Simulation summary

crystal; symmetry; functional; energy above the ground-state hull [meV per atom]; energy of cohesion [eV atom⁻¹]; DOS(EF) [per eV per atom]; bare Sommerfeld coefficient [mJ/(mol K²)]; theoretical density [g cm⁻³]; spin-orbit-corrected formation energy per atom [eV atom⁻¹]
Rh4IrPt4; I4/mmm, tetragonal; r²SCAN; 42; 5.73; 1.58; 33.48; 17.67; 0.002